Compound & Symmetry & Theory & Energy above hull [meV/atom] & Cohesive energy [eV/atom] & States at Fermi level [per eV per atom] & Unenhanced Sommerfeld coefficient [mJ/(mol K²)] & Density [g/cm³] \\
\hline
Zr2Ru12Si7 & P-6 & DFT-r2SCAN & 70 & 6.28 & 0.77 & 38.2 & 8.80 \\
Sc2Fe3Ga & R-3m & DFT-r2SCAN & 22 & 4.44 & 0.61 & 8.58 & 5.96 \\
Ca2Co2AlC & Immm & DFT-r2SCAN & 97 & 4.30 & 0.49 & 6.96 & 3.64 \\
V2Zn2Ga & Cmcm & DFT-r2SCAN & 53 & 3.17 & 0.38 & 4.50 & 7.10 \\